Calculated properties

crystal, space group, system, theory, remark, result, measured
full-Heusler MnRu2Sb, -, -, PBEsol+DMFT, -, largest lasting moment of a d shell in the paramagnet 3.695 μB; largest instantaneous moment of a d shell 3.831 μB, -
H4PbNCl3, R3, -, DFT (LDA), doubtful, mean electronic relative permittivity 3.654; long-wavelength refractive index (mean over directions) 1.911; birefringence (extraordinary less ordinary index) 0.101, -
CuSiPS, R3m, -, DFT-r2SCAN, -, hole mass (harmonic mean over directions) 0.510 m_e; shear modulus (Hill average) 50.66 GPa; Young's modulus (Hill average) 130.4 GPa; elastic constant C11 187.1 GPa; elastic constant C12 79.47 GPa, -
LiTlPbF6, P312, -, r2SCAN + SOC, -, r2SCAN gap with the coupling 3.07 eV, -
monoclinic HfO2, P2_1/c, substitutional S impurity at the O site adjacent to the O self-interstitial (S_O–O_i), DFT-HSE06, S_O–O_i(+4) has rearranged away from the named sites, binding energy (positive if they attract) (S_O(+4) + O_i(0) → S_O–O_i(+4)) 3.62 eV, -
EuNpP2, R-3m, -, DFT-r2SCAN, -, field gradient Vzz (Eu) -2.10 ×10²¹ V/m²; field gradient's asymmetry (Eu) 0.00; quadrupole coupling size (Eu) 45.8 MHz; highest NQR line (Eu) 13.7 MHz; field gradient Vzz (P) -0.60 ×10²¹ V/m²; field gradient's asymmetry (P) 0.00, -
In3Sn4, I4/mmm, tin-119 Mössbauer spectra, DFT-r2SCAN, -, mean isomer shift against CaSnO3 or SnO2 2.91 mm/s, -
Ba3Ta2CrO9, P-3m1, +2% uniaxial strain along [0001], vdW-DF-cx, -, net moment 0.13 μB/atom, -
HfZr2B6, P6/mmm, -, DFT-r2SCAN, -, highest phonon energy 100 meV, -
wurtzite ZnS, -, -, vdW-DF3-opt2, -, lowest optical phonon at the zone centre (negative if imaginary) 67.48 cm⁻¹, -
SiO2, C2221, -, DFT-r2SCAN, -, energy of formation -3.01 eV/atom, SiO2 (tridymite): formation enthalpy = -217.1 kcal/mol
CaCuSF, P4/nmm, -, DFT-r2SCAN, without LO-TO splitting, top optical phonon 362 cm-1, -